* La5Fe2 (C2/c): r2SCAN meta-GGA 44 component of the elastic stiffness tensor in Voigt notation 15.2 GPa, 55 component of the elastic stiffness tensor in Voigt notation 12.7 GPa, 66 component of the elastic stiffness tensor in Voigt notation 9.0 GPa, 15 component of the elastic stiffness tensor in Voigt notation 5.0 GPa, 25 component of the elastic stiffness tensor in Voigt notation 1.2 GPa, 35 component of the elastic stiffness tensor in Voigt notation 0.1 GPa